Formula  Space group  Case  Theory  Plasma frequency ω<sub>p</sub> of the free electrons [eV]
Y2Zn2Te  P-6m2  wavelength: 633, thickness: 10  r2SCAN+rVV10, from the optical spectrum  2.88
Dy-Tl compound Dy<sub>4</sub>Tl<sub>5</sub>  P6<sub>3</sub>/mcm  -  r2SCAN, from the optical spectrum  2.79
Y<sub>2</sub>Ge (yttrium germanide)  P-62m  -  r2SCAN, from the optical spectrum  1.99
Ti5FeSb2  I4/mcm  -  r2SCAN, from the optical spectrum  2.55
Li<sub>2</sub>H (lithium hydride)  Pbcn  -  r2SCAN+rVV10, from the optical spectrum  4.15
Mg-Al compound MgAl<sub>5</sub>  Cmcm  -  r2SCAN, from the optical spectrum  8.69